Q: What does DFT (PBEsol) give for TlBa$_{2}$SbO$_{6}$ [R$\bar{3}$]?
A: The unit-cell volume (hexagonal axes) is 445.1 Å³ and the number of atoms in the cell is 30.